Q: What does DFT (r2SCAN) give for monoclinic YCuAl<sub>11</sub> in C2/m, no. 12?
A: The cell volume is 435.8 Å³ and the number of atoms in the cell is 26.

Q: What does DFT (PBEsol) give for monoclinic ordered Ag<sub>2</sub>HgSnSe<sub>0.5</sub>S<sub>1.5</sub>Te<sub>2</sub> in Cm, no. 8?
A: The cell volume (32 atoms) is 915.8 Å³.

Q: What does DFT (r2SCAN) give for trigonal Ga<sub>2</sub>Al<sub>4</sub>P<sub>5</sub>As in P3m1, no. 156?
A: The cell volume is 249.5 Å³ and the number of formula units Z is 1.

Task: estimate the DFT (PBEsol) result for tetragonal KMgAlH<sub>6</sub> in I4/mmm, no. 139.
Answer: cell volume 419.8 Å³ and number of atoms in the cell 36

Task: estimate the DFT (PBEsol) result for orthorhombic ordered WGe<sub>0.5</sub>Si<sub>0.5</sub>O<sub>4</sub> in Pmmm, no. 47.
Answer: cell volume (12 atoms) 121.2 Å³ and volume per atom 10.10 Å³

Task: estimate the r²SCAN+SOC result for IrAgCu2Al4 in P3m1.
Answer: cell volume 119.6 Å³ and number of atoms in the cell 8

Q: What does PET-OMat-S (machine-learned potential) give for tetragonal Ta<sub>2</sub>VRh in P4/mmm, no. 123?
A: The cell volume is 63.70 Å³ and the number of atoms in the cell is 4.

Q: What does DFT (r2SCAN) give for Be2Si5N8 in P21/m?
A: The cell volume (Z = 2) is 275.4 Å³ and the volume per atom is 9.180 Å³.

Q: What does DFT (PBEsol) give for cubic LiSr<sub>4</sub>B<sub>3</sub>N<sub>6</sub> in Im-3m, no. 229?
A: The cell volume (Z = 2) is 404.6 Å³.

Task: estimate the DFT (r2SCAN) result for orthorhombic CaLuGaO<sub>4</sub> in Pnma, no. 62.
Answer: cell volume 381.4 Å³ and number of formula units Z 4

Task: estimate the DFT (PBE) result for monoclinic ScMo<sub>2</sub>Cr in P2/m, no. 10.
Answer: cell volume (4 atoms) 63.13 Å³

Task: estimate the r²SCAN+rVV10 result for monoclinic CsGeI<sub>3</sub> in C2/m, no. 12.
Answer: cell volume 827.4 Å³ and number of atoms in the cell 20

Task: estimate the hybrid DFT (HSE06) result for orthorhombic Ga<sub>2</sub>Se<sub>2</sub>Te in Immm, no. 71.
Answer: cell volume (Z = 2) 250.6 Å³

Q: What does DFT (r2SCAN) give for monoclinic NaMoF<sub>4</sub> in P2<sub>1</sub>/c, no. 14?
A: The cell volume is 167.8 Å³, the number of atoms in the cell is 12 and the volume per atom is 13.98 Å³.

Task: estimate the DFT-LDA result for hexagonal Sc<sub>5</sub>B<sub>6</sub> in P-6m2, no. 187.
Answer: cell volume 131.6 Å³ and number of formula units Z 1

Task: estimate the hybrid DFT (HSE06) result for rhombohedral NaAlSnPbO<sub>6</sub> in R3, no. 146.
Answer: cell volume (hexagonal axes) 350.1 Å³ and number of atoms in the cell 30